DFT results

Within r2SCAN, Hf₂MoCo₆Al₃ (P4/mmm) ((001)-plane biaxial strain: +3.6%) is found to have a calculated band gap of 0.00 eV.
Rb₂SiP₄O₁₃ (P1̄) was studied in r2SCAN, where its nearest neighbours (P–O) equals 1.47 Å, its nearest neighbours (Si–O) equals 1.76 Å and its nearest neighbours (Rb–O) equals 2.80 Å.
SmMg₂H₇ (P4₁2₁2) was studied in r²SCAN shifted to the HSE06 gap (remark: 4f levels left out), where its onset of direct absorption at 1 per μm equals 3.60 eV, its calculated onset above band gap equals 0.33 eV, its onset of direct absorption at 10 per μm equals 3.74 eV, its direct absorption at 589 nm equals 0.00 per μm and its efficiency of an ideal solar cell 0.5 μm thick by direct absorption equals 0.8 %.
monoclinic MgWO₄ was studied in PBEsol, where its formation energy equals -2.50 eV per atom. In experiments on it, the formation enthalpy is -1515.9 kJ/mol (298.15 K, emf).
Rb₂ReH₉ (P6̄2m) was studied in r2SCAN, where its bulk modulus equals 17 GPa.
Within r²SCAN+rVV10 with HSE06 band edges, I41/amd GdVO4(100) on Fdd2 Ba3P4(010) (remark: 4f levels left out) is found to have a valence offset (film less substrate) of -3.94 eV and a conduction offset (film less substrate) of -0.55 eV.
Within PBEsol, Ca₂Cu₂Zn (Immm) (remark: without LO-TO splitting) is found to have a highest zone-center phonon frequency of 208 cm⁻¹.
LiTl3Ce2Se6 (C2/m) was studied in r²SCAN+rVV10, where its field gradient Vzz (Li) equals -0.02 ×10²¹ V/m², its field gradient's asymmetry (Li) equals 0.80, its quadrupole coupling size (Li) equals 0.019 MHz and its highest NQR line (Li) equals 0.010 MHz.
V₂O₅ (P2₁/c) was studied in r²SCAN+rVV10, where its electrons per atom (filled shells, V 3d) equals 2.9, its band centre from the valence band top (filled shells, V 3d) equals -3.01 eV, its electrons per atom (filled shells, O 2p) equals 4.7 and its band centre from the valence band top (filled shells, O 2p) equals -2.06 eV.
Within r²SCAN+rVV10, Na₂HgOCl₂ (Cmcm) is found to have an electron density of states mass of 0.71 m_e, an effective density of conduction states at 300 K of 1.5e+19 per cm³, a distance to the next conduction band of 2.39 eV, a hole mass of 5.7 m_e, a hole density of states mass of 11 m_e and an effective density of valence states at 300 K of 9.7e+20 per cm³.
C₆ON₂S₄F (Cmc2₁) was studied in r²SCAN+rVV10, where its states at the Fermi level per eV per atom of its element (C 2p) equals 0.14, its states at the Fermi level per eV per atom of its element (O 2p) equals 0.22, its states at the Fermi level per eV per atom of its element (N 2p) equals 0.40, its states at the Fermi level per eV per atom of its element (S 3p) equals 0.29 and its states at the Fermi level per eV per atom of its element (F 2p) equals 0.011.
Within r2SCAN, HoZrCo₄ (F4̄3m) is found to have a density of 9.46 g/cm³, an energy above competing phases of 41 meV/atom and a states at Fermi level of 0.64 per eV per atom.
Within r2SCAN, hexagonal CdS ([0001] axis strained uniaxially by -1%) is found to have a lowest optical phonon at the zone centre (negative if imaginary) of 42.07 cm⁻¹, a mean electronic relative permittivity of 5.397 and a long-wavelength refractive index (mean over directions) of 2.323. As measured, unstrained CdS (P63mc) has an electronic permittivity of 5.27 (298 K) and a refractive index of 2.44 (single crystal, at 633 nm, light polarisation listed as parallel, [100] acoustic wave).
Within r²SCAN+rVV10 with HSE06 band edges, an Al atom occupying an As lattice site (Al_As) in As₂SO₆ (P2₁2₁2) (remark: further charges may be stable) is found to have a transition level above valence band (0/-1) of 3.72 eV, a transition level below conduction band (0/-1) of 2.08 eV, a transition level above valence band (-1/-2) of 4.44 eV and a transition level below conduction band (-1/-2) of 1.36 eV.
Ca₂Pd₃Ga₂ (C2/m) was studied in r2SCAN, where its plasma frequency equals 4.25 eV, its rms Fermi velocity equals 5.80 ×10⁵ m/s, its resistivity times mean free path equals 16.8 ×10⁻¹⁶ Ω m², its lowest plasma frequency equals 3.22 eV, its highest plasma frequency equals 4.73 eV and its resistivity times mean free path along best axis equals 14.1 ×10⁻¹⁶ Ω m².
Within r²SCAN+rVV10, for the best-conducting or the mean polarisation, PbO₂ (Pnma) is found to have a photon energy at which transitions between bands give an ε2 of 1 for the best-conducting or the mean polarisation of 0.46 eV.